First-principles data

Task: estimate the r²SCAN result for BaCdAs2O7 [P-1, No. 2].
Answer: formation energy from the elements -1.87 eV/atom

Task: estimate the LDA result for NaLaMn2O6 [P4/mmm, No. 123] (spins ferromagnetic).
Answer: highest spin moment of any atom 2.268 μ_B